DFT results

r²SCAN gives Sr(IO3)2 (strontium iodate) (P-1, no. 2) a computed direct band gap with SOC of 4.09 eV.
r2SCAN+rVV10 gives Rb4US5 (I4/m, no. 87) a computed direct band gap with SOC of 0.99 eV.